DFT results

Ti2NiPt (P4mm) was studied in HSE, where its lowest optical phonon frequency at Γ (imaginary shown as negative) equals 110.2 cm-1.
Sr2Pd3AlSi4 (P-4m2) was studied in r²SCAN, where its principal EFG component Vzz at the Sr site equals 2.98 ×10²¹ V/m², its η of the EFG at Sr equals 0.42, its Sr NQCC (absolute value) equals 22.0 MHz, its highest pure quadrupole resonance frequency of strontium equals 3.62 MHz, its principal EFG component Vzz at the Al site equals -1.28 ×10²¹ V/m² and its η of the EFG at Al equals 0.00.
Ca2Zn7Al (P-4m2) was studied in r²SCAN, where its imaginary dielectric function ε2 (interband only) at 0.5 eV equals 64, its imaginary dielectric function ε2 (interband only) at 0.75 eV equals 37, its imaginary dielectric function ε2 (interband only) at 1 eV equals 21, its imaginary dielectric function ε2 (interband only) at 1.25 eV equals 17, its imaginary dielectric function ε2 (interband only) at 1.5 eV equals 17 and its imaginary dielectric function ε2 (interband only) at 2 eV equals 14.
Within r²SCAN, ZrSnO4 (I-4m2) is found to have a largest component of the Pockels tensor of 3.40 pm/V, a maximum n³r of 26.6 pm/V and a max. EO figure of merit n³r/εr (εr parallel to the field) of 2.38 pm/V.
Within r²SCAN, Ta2Mn21C6 (Fmm2) is found to have a Fermi-level DOS projected onto Ta 5d orbitals (per eV per Ta atom) of 0.29, a Fermi-level DOS projected onto Mn 3d orbitals (per eV per Mn atom) of 0.58 and a Fermi-level DOS projected onto C 2p orbitals (per eV per C atom) of 0.097.
Within r²SCAN, the Co3Ga2Ge2(101) surface (Immm) is found to have a WF of 4.8 eV.
LaScNi2As2 (P-3m1) was studied in r²SCAN, where its mean Bader charge on lanthanum atoms equals 1.52 e, its mean Bader charge on scandium atoms equals 1.61 e, its mean Bader charge on nickel atoms equals -0.41 e and its mean Bader charge on arsenic atoms equals -1.16 e.
Within r²SCAN, Hf2ZrZnN (Cmcm) is found to have an imaginary dielectric function ε2 (interband only) at 0.5 eV of 32, an imaginary dielectric function ε2 (interband only) at 0.75 eV of 19, an imaginary dielectric function ε2 (interband only) at 1 eV of 26, an imaginary dielectric function ε2 (interband only) at 1.25 eV of 19, an imaginary dielectric function ε2 (interband only) at 1.5 eV of 16 and an imaginary dielectric function ε2 (interband only) at 2 eV of 19.
F replacing O in Ag2InAlO4 (P-3m1) (2d site at fractional coordinates 1/3, 2/3, 0.09, in equilibrium with the competing phases the host would decompose into) was studied in r2SCAN with HSE06 band edges, where its defect formation energy at mid-gap equals 0.91 eV.
Within r²SCAN, Cs3LiZnSe2I2 (I-4m2) is found to have a mean atomic volume of 35 Å3/atom.
Within r2SCAN+rVV10, Ba2MgSb2 (Ibam) (at 300 K) is found to have a 50% thermal conductivity accumulation frequency of 34 cm-1 and a 90% thermal conductivity accumulation frequency of 84 cm-1.
Within r2SCAN+rVV10, Sb2Te(0001) [P-3m1] on CuAl2(110) [I4/mcm] is found to have a work of separation (WoS) of 0.743 J m-2, a minimum atom–atom distance between film and substrate of 2.67 angstrom and a contact potential difference Φ(film) − Φ(substrate) of -0.235 eV.